Formula; Space group; System; Theory; Remark; Result
SrZrP₂O₈; #12; -; r2SCAN; -; "cell parameter a 8.327 Å; b-axis lattice constant 5.339 Å; cell length c 7.553 Å; density 3.651 g/cc; average nearest-neighbor distance ⟨dNN⟩ 1.661 Å; conventional unit-cell parameter β 92.30 deg"
Zr₂Ir₉Zn; #123; -; r2SCAN; -; net spin moment 0.00 Bohr magnetons per atom
C₁₁H₄O₃S₂; #4; -; r2SCAN+rVV10; -; "mean atoms-in-molecules (AIM) charge on C 0.20 e; mean atoms-in-molecules (AIM) charge on H 0.12 e; mean atoms-in-molecules (AIM) charge on O -1.19 e; mean atoms-in-molecules (AIM) charge on S 0.47 e"
alpha-MoB; -; dilute point defect Ba_Mo; r2SCAN; with a chemical potential of -0.75 eV for the replaced atom; solution energy referenced to the solute's elemental chemical potential 8.47 eV
CaGe₂O₅; #2; point defect F_O, Wyckoff position 2i (0.07, 0.93, 0.25), at the chemical potential limit that most favours the defect; r2SCAN with HSE06 band edges; further charges may be stable; defect formation energy E^f for a mid-gap Fermi level -0.05 eV
Ba2MgSi2O7; P-421m; at 300 K; r2SCAN; -; "third-order force as a percentage of the second-order force for classical thermal displacements 14; percentage contribution of four-phonon processes to the scattering of heat-carrying phonons 5; coherence contribution to lattice thermal conductivity in percent 11"
CaMg₅Bi₄; #164; -; r2SCAN+rVV10 and r2SCAN; -; "electron Fröhlich coupling constant 0.471; conduction-band polaron binding energy 11 meV; electron polaron effective mass 0.28 mₑ; Fröhlich α (holes) 0.468; stabilisation energy of the hole polaron 11 meV; averaged LO-phonon energy ELO 23 meV"
IrTaO4; I41md; -; r2SCAN+rVV10; -; bulk elastic modulus 271 GPa
MnP₂O₆; #15; -; r2SCAN+U; -; formation energy from the elements -2.43 eV per atom
LaMgAl; P63/mmc; -; r2SCAN; -; "ħω_p 2.47 eV; vF,rms 5.01 ×10⁵ m/s; ρλ 43.3 ×10⁻¹⁶ Ω m²; smallest principal plasma frequency 2.39 eV; maximum Drude plasma frequency 2.64 eV; ρλ product along the best axis 39.8 ×10⁻¹⁶ Ω m²"
TaB₂(101̄1) grown on RuGa₂(111), lattice match 2; -; -; r2SCAN+rVV10; this method failed a lab check: work of separation; work per unit area to separate the interface into two free surfaces 2.23 J m⁻²
YPdP; #62; -; r2SCAN; -; "mean atoms-in-molecules (AIM) charge on Y 1.75 e; mean atoms-in-molecules (AIM) charge on Pd -0.52 e; mean atoms-in-molecules (AIM) charge on P -1.23 e"
C₆H₈CdN₁₀O₄(110); #15; H termination above N, from the bulk band edges; r2SCAN+rVV10; -; surface EA 2.53 eV
Ta₅Ga₂As; #69; -; r2SCAN; -; "interband imaginary permittivity ε″ at 3 eV 17; interband imaginary permittivity ε″ at 5 eV 11"
RbAmW₂O₈; #15; -; r2SCAN; -; energy offset ΔE to the next same-spin valence band 0.04 eV
AgTaSb₂S₆; #9; -; r2SCAN+rVV10; -; net spin moment 0.00 Bohr magnetons per atom
Al2S3; Cc; at 300 K; r2SCAN; -; "Λ_median of heat-carrying phonons 87 nm; median group velocity of heat-carrying phonons 3.1 km s⁻¹; median τph (heat carriers) 26 ps"
Mn₂Ga₄O₉; #15; -; HSE06; -; calculated bandgap energy 2.83 eV
LaMn₂Si₂C; #123; -; r2SCAN; -; formation energy from the elements -0.42 eV per atom
PrVGe₃; #194; -; r2SCAN; -; formation energy from the elements -0.59 eV per atom
LaAuOS; #4; -; r2SCAN; -; "m*_DOS (electrons) 2.2 mₑ; NC (300 K) 8.4e+19 cm^-3; CB1–CB2 separation 0.11 eV; hole mass 2.1 mₑ; valence-band density-of-states effective mass 3.5 mₑ; effective valence band density of states (300 K) 1.6e+20 cm^-3"
WSeS; #164; -; r2SCAN+rVV10; -; "modulus of elasticity in shear 40.9 GPa; Young's modulus of elasticity 98.8 GPa; Poisson ratio (ν) 0.21; density 8.44 g/cc; bulk modulus under hydrostatic loading 40.5 GPa; universal anisotropy factor AU 5.3"
hexagonal MoTe₂(0001) on a LaOBr(001) substrate; -; -; r2SCAN+rVV10 with HSE06 band edges; -; "hole barrier from MoTe₂ into LaOBr 2.77 eV; electron barrier from LaOBr into MoTe₂ -1.04 eV"
Sr3Al2O6; I4/mmm; -; r2SCAN; -; "average QTAIM atomic volume of Sr 15.6 Å^3; average QTAIM atomic volume of Al 3.7 Å^3; average QTAIM atomic volume of O 14.6 Å^3"
In₂Se; #164; -; r2SCAN+rVV10; -; "mean atoms-in-molecules (AIM) charge on In 0.47 e; mean atoms-in-molecules (AIM) charge on Se -0.94 e"
LaCu₆Ga₄; #187; -; r2SCAN; -; "abs. cross section per particle volume (small sphere in water, 400–700 nm) 20 μm²/μm³; abs. cross section per particle volume (small sphere in water, 700–1350 nm) 3.7 μm²/μm³"
NbTaCN; #157; -; rev-vdW-DF2; -; average DOS within approximately ±0.4 eV of the Fermi level 0.391 states/eV per atom
CuPtGaO4; Imma; -; r2SCAN; -; volume per atom 11.0 Å³ per atom
MgPtAl; #189; -; r2SCAN; -; "DOS at EF with SOC 0.31 per eV per atom; cohesive energy including spin-orbit coupling 4.35 eV per atom"
rhombohedral BaTiO₃; -; 300 K; r2SCAN; -; "third-order force as a percentage of the second-order force for classical thermal displacements 14; percentage contribution of four-phonon processes to the scattering of heat-carrying phonons 6; coherence contribution to lattice thermal conductivity in percent 5"
wolframite-type ScTaO₄; -; -; r2SCAN; -; volume per atom 11.6 Å³ per atom
Mn3OF5; C2/m; at 300 K; r2SCAN+U; -; "third-order force as a percentage of the second-order force for classical thermal displacements 21; percentage contribution of four-phonon processes to the scattering of heat-carrying phonons 10; coherence contribution to lattice thermal conductivity in percent 14"